[DFT-HSE06] TiBa3S5 (space group No. 140), Va(Ba) center, Wyck. 8h, x/a = 0.16, y/b = 0.66, z/c = 0: trap level Et − Ev (2+/0) = 0.72 eV, trap depth Ec − Et (2+/0) = 1.49 eV, trap level Et − Ev (0/2−) = 0.89 eV, trap depth Ec − Et (0/2−) = 1.32 eV
[r2SCAN+rVV10 with HSE06 band edges] Sn2CdCaSe4 (space group No. 10), In(Cd) center, at the chemical potential limit most favorable to the defect: formation energy with the Fermi level at midgap = 0.14 eV